DFT results

r2SCAN meta-GGA predicts that a-Ni–Hf–Al (52 at.% Ni, 35 at.% Hf and 13 at.% Al) (remark: a learned potential made the glass; some cells are partly ordered) has a total DOS at the Fermi level of 0.65 per eV per atom and a γ<sub>band</sub> of 1.8 ×10⁻⁴ k_B/K per atom.

r2SCAN meta-GGA gives SmNiZn [P-62m] a D(E<sub>F</sub>) of 0.67 per eV per atom, a γ<sub>band</sub> of 4.71 mJ/(mol K²) and a crystallographic density D<sub>x</sub> of 8.33 g/cm^3.

r2SCAN+U predicts that O<sub>12</sub>SrW<sub>4</sub> [Im-3m] has a D(E<sub>F</sub>) of 0.17 per eV per atom, a γ<sub>band</sub> of 6.6 mJ/(mol K²), a crystallographic density D<sub>x</sub> of 7.41 g/cm^3 and a Fermi-level DOS including spin-orbit effects of 0.16 per eV per atom.

r2SCAN meta-GGA predicts that a-W–Ni (64 at.% W and 36 at.% Ni) (remark: a learned potential made the glass; some cells are partly ordered) has a total DOS at the Fermi level of 0.78 per eV per atom and a γ<sub>band</sub> of 2.2 ×10⁻⁴ k_B/K per atom.

r2SCAN meta-GGA gives a-Ni–Pt–Au–P (44 at.% Ni, 16 at.% Pt, 15 at.% Au and 25 at.% P) (remark: a learned potential made the glass) a total DOS at the Fermi level of 0.43 per eV per atom and a γ<sub>band</sub> of 1.2 ×10⁻⁴ k_B/K per atom.

r2SCAN meta-GGA predicts that amorphous nickel-tantalum-boron (50 at.% Ni, 20 at.% Ta and 30 at.% B) (remark: a learned potential made the glass) has a total DOS at the Fermi level of 0.55 per eV per atom and a γ<sub>band</sub> of 1.6 ×10⁻⁴ k_B/K per atom.

r2SCAN meta-GGA gives a-W–Ta–Si–B (50 at.% W, 15 at.% Ta, 8 at.% Si and 27 at.% B) (remark: a learned potential made the glass) a total DOS at the Fermi level of 0.44 per eV per atom and a γ<sub>band</sub> of 1.2 ×10⁻⁴ k_B/K per atom.

r2SCAN meta-GGA gives non-crystalline Zr–Ta–Si–N (50 at.% Zr, 10 at.% Ta, 5 at.% Si and 35 at.% N) (remark: a learned potential made the glass) a total DOS at the Fermi level of 0.43 per eV per atom and a γ<sub>band</sub> of 1.2 ×10⁻⁴ k_B/K per atom.